Q: What does HSE06 give for MnSb3P4O16 (Pm)?
A: The computed energy gap for one spin direction is 3.26 eV.

Q: What does HSE06 give for IrBa2O4 (I4_1/acd)?
A: The computed energy gap for one spin direction is 1.63 eV.

Q: What does HSE06 give for CuLi2Rb3F9 (P-3m1)?
A: The computed energy gap for one spin direction is 3.57 eV.

Q: What does HSE06 give for Cu2AcSrF8 (I-4)?
A: The computed energy gap for one spin direction is 5.78 eV.

Q: What does HSE06 give for LuCu6O8Br (Fm-3m)?
A: The computed energy gap for one spin direction is 2.40 eV.

Task: estimate the HSE06 result for Pt2FeO6 (P-31m).
Answer: computed energy gap for one spin direction 2.68 eV

Q: What does HSE06 give for MnAgTe2 (P2_1/m)?
A: The computed energy gap for one spin direction is 1.55 eV.

Q: What does HSE06 give for SnInNi2O6 (R3)?
A: The computed energy gap for one spin direction is 4.00 eV.